Formula; Symmetry; Functional; Calculated lowest direct energy gap at the G0W0 level including spin–orbit interaction [eV]; Calculated offset of the smallest direct gap above the band gap in G0W0 with SOC [eV]
tetragonal LiAlGeSiN4; I-4, tetragonal; G₀W₀@r2SCAN (with r2SCAN's spin-orbit coupling added); 5.74; 0.18
hexagonal SiAs2O7; P63/m, hexagonal; G₀W₀@r2SCAN (with r2SCAN's spin-orbit coupling added); 6.98; 0.00
orthorhombic Mg2HgSe3; Imm2, orthorhombic; G₀W₀@r2SCAN (with r2SCAN's spin-orbit coupling added); 2.54; 0.00